First-principles data

VCl3 [P-1] (at 300 K) was studied in r2SCAN+U+rVV10, where its median group velocity of heat-carrying phonons along the direction of highest thermal conductivity equals 2.2 km/s and its median phonon lifetime (heat-carrying modes, κ_max direction) equals 7.5 ps.
Within r2SCAN+rVV10, Bi2Ge2Te5 [R3m] (at 300 K) is found to have a median group velocity of heat-carrying phonons along the direction of highest thermal conductivity of 0.91 km/s and a median phonon lifetime (heat-carrying modes, κ_max direction) of 12 ps.
UNd3O6Cl3 [P63/m] (at 600 K) was studied in DFT-r2SCAN, where its median group velocity of heat-carrying phonons along the direction of highest thermal conductivity equals 2.0 km/s and its median phonon lifetime (heat-carrying modes, κ_max direction) equals 1.4 ps.
Mg2SiO4 [P-3m1] (at 600 K) was studied in DFT-r2SCAN, where its median group velocity of heat-carrying phonons along the direction of highest thermal conductivity equals 4.0 km/s and its median phonon lifetime (heat-carrying modes, κ_max direction) equals 1.5 ps.